Computed values

Ni₃Hg₂S₂ in R3̄m | DFT (r2SCAN) | D_calc: 9.17 g/cm^3 | energy above the lowest-energy combination of other phases: 17 meV atom⁻¹ | cohesive energy (E_coh): 3.26 eV atom⁻¹ | N(E_F): 0.43 per eV per atom
indium oxide hydroxide in Pmn2₁ | DFT (r2SCAN) | r2SCAN-calculated ε_inf: 3.85